Compound  Symmetry  Method  Result
PdAl2Si2  #164  PET-OMAD-S (machine-learned potential)  cell volume (5 atoms) 83.85 Å³
MnFe  #51  PET-OMat-S (machine-learned potential)  cell volume 41.53 Å³; number of formula units Z 2
Sr5CaSi2O10  #15  HSE06 hybrid DFT  volume of the unit cell 1043 Å³; number of atoms in the cell 72
Sr3LaWN5  #4  r2SCAN meta-GGA  conventional cell volume 407.0 Å³; number of formula units Z 2; volume per atom 20.35 Å³
Ni2Ge3  P-3m1  revPBE  unit cell volume (Z = 1) 78.07 Å³
strontium thioindate  #97  HSE06 hybrid DFT  volume of the conventional unit cell (14 atoms) 369.2 Å³
MgCdSi2P4  #82  r2SCAN meta-GGA  cell volume 336.6 Å³; number of formula units Z 2
HfAg  #129  HSE06 hybrid DFT  unit cell volume (4 atoms) 77.80 Å³; volume per atom 19.45 Å³
Mn2ReFeB4  #6  BEEF-vdW  unit cell volume (Z = 1) 70.61 Å³
LiCuFeO2  #62  PBE+U  cell volume V 218.8 Å³; number of atoms in the cell 20
indium monoantimonide  #187  PET-OMAD-S (machine-learned potential)  unit-cell volume 52.34 Å³; number of atoms in the cell 2; volume per atom 26.17 Å³
CaMn2Sb2  P-3m1  r2SCAN meta-GGA  unit cell volume (Z = 1) 132.0 Å³